## PdNiGe2 (palladium nickel germanide) (P4mm)
DFT (PBEsol) results
cell volume: 56.39 Å³
number of atoms in the cell: 4

## FeAuF6 (R-3)
r2SCAN+rVV10 results
cell volume (hexagonal axes): 308.3 Å³
number of formula units Z: 3

## Ti2SiN4 (P21/c)
r2SCAN+rVV10 results
cell volume: 611.5 Å³
number of atoms in the cell: 56

## C15 YNi2
r2SCAN meta-GGA results
cell volume: 361.6 Å³
number of atoms in the cell: 24
volume per atom: 15.07 Å³

## AgCrO4 (P4/n)
r2SCAN+U results
cell volume: 182.4 Å³
number of formula units Z: 2

## ruthenium disulfide (P42/mnm)
CHGNet 0.3.0 (machine-learned potential) results
cell volume (Z = 2): 104.5 Å³

## K2Nd2Sb2O (I4/mmm)
DFT (PBEsol) results
cell volume (Z = 2): 431.3 Å³

## In-Bi compound In2Bi (P63/mmc)
r2SCAN meta-GGA results
cell volume (Z = 2): 173.9 Å³

## SrSnGeO5 (P-1)
r2SCAN+rVV10 results
cell volume: 213.1 Å³
number of formula units Z: 2

## K2BaCd2O4 (potassium barium cadmium oxide) (C2/m)
r2SCAN meta-GGA results
cell volume (Z = 2): 357.5 Å³

## V2MoCr (P4/mmm)
DFT (PBEsol) results
cell volume: 51.93 Å³
number of formula units Z: 1

## ErNi2Ge2 (erbium nickel germanide) (I4/mmm)
r2SCAN meta-GGA results
cell volume: 156.3 Å³
number of atoms in the cell: 10
volume per atom: 15.63 Å³

## SnGeSi (Imm2)
PET-OMat-S (machine-learned potential) results
cell volume: 314.4 Å³
number of formula units Z: 4

## (AsI3)(PI3) (P3)
r2SCAN+rVV10 results
cell volume: 319.6 Å³
number of atoms in the cell: 8

## YInN2 (R-3m)
r2SCAN meta-GGA results
cell volume (hexagonal axes): 163.0 Å³
number of atoms in the cell: 12
volume per atom: 13.58 Å³

## FeCo3B2 (Fmm2)
SevenNet-l3i5 (machine-learned potential) results
cell volume (24 atoms): 210.0 Å³
volume per atom: 8.752 Å³

## strontium orthotellurate (I41/a)
HSE06 hybrid DFT results
cell volume: 2312 Å³
number of formula units Z: 16

## PtNiGeSi (P21/m)
DFT (PBE) results
cell volume: 117.1 Å³
number of atoms in the cell: 8

## Y-Pt-Zn compound YPtZn (I4mm)
PW91 results
cell volume (Z = 2): 117.4 Å³

## YMn2Ge2 (I4/mmm)
DFT (PBEsol) results
cell volume: 161.1 Å³
number of formula units Z: 2

## BaSrCu2P2 (barium strontium copper phosphide) (P-3m1)
r2SCAN meta-GGA results
cell volume: 131.9 Å³
number of atoms in the cell: 6

## Cr3As7 (Im-3m)
r2SCAN meta-GGA results
cell volume: 630.4 Å³
number of formula units Z: 4

## Ti-Au-Ga compound Ti6AuGa (Pm-3)
r2SCAN meta-GGA results
cell volume (8 atoms): 130.6 Å³

## SnPb2Ge3 (tin lead germanide) (I-4m2)
DFT (PBE) results
cell volume: 387.4 Å³
number of atoms in the cell: 12

## LaAuTe (lanthanum gold telluride) (F-43m)
DFT (PBE) results
cell volume: 409.1 Å³
number of atoms in the cell: 12
volume per atom: 34.09 Å³

## CSe2 (P42/mnm)
HSE06+D3 results
cell volume (6 atoms): 213.9 Å³

## Al2SeTe2 (R-3m)
PBE+D3(BJ) results
cell volume (hexagonal axes): 369.3 Å³
number of atoms in the cell: 15
volume per atom: 24.62 Å³

## Ru-Ni compound Ru5Ni (P-6m2)
HSE06 hybrid DFT results
cell volume: 77.08 Å³
number of atoms in the cell: 6
volume per atom: 12.85 Å³

## Sn-Ag compound SnAg (P63/mmc)
HSE06 hybrid DFT results
cell volume (Z = 2): 93.36 Å³

## A15 trichromium silicide
r2SCAN+rVV10 results
cell volume: 89.40 Å³
number of formula units Z: 2

## NaSrP (sodium strontium phosphide) (P63/mmc)
HSE06 hybrid DFT results
cell volume (6 atoms): 151.0 Å³

## SnMoN (tin molybdenum nitride) (P4/nmm)
r2SCAN+rVV10 results
cell volume: 102.4 Å³
number of formula units Z: 2